r2SCAN+rVV10 run on K3La3S8Sn (R-3m) finished: unit cell volume (hexagonal axes, Z = 3) = 1328 Å³
r²SCAN run on SnO2 (P6222) finished: volume of the conventional unit cell = 204.6 Å³, number of formula units Z = 3, volume per atom = 22.73 Å³
LAK run on cubic diamond (C) finished: volume of the unit cell (8 atoms) = 45.77 Å³
GGA-PBE run on Ru (Fm-3m) finished: conventional cell volume = 55.27 Å³, number of atoms in the cell = 4, volume per atom = 13.82 Å³
MACE-MPA-0+D3(BJ) (machine-learned potential) run on O4TaY (P2_1/c) finished: volume of the conventional unit cell = 302.2 Å³, number of atoms in the cell = 24
LDA run on Mn2SeTe (P-6m2) finished: volume of the conventional unit cell = 77.57 Å³, number of formula units Z = 1, volume per atom = 19.39 Å³
r²SCAN run on Sr8LaRh (R-3m) finished: unit cell volume (hexagonal axes, 60 atoms) = 3110 Å³, volume per atom = 51.83 Å³
HSE run on ordered HgS0.5Se0.25Te0.25 (I-42m) finished: unit cell volume = 466.4 Å³, number of atoms in the cell = 16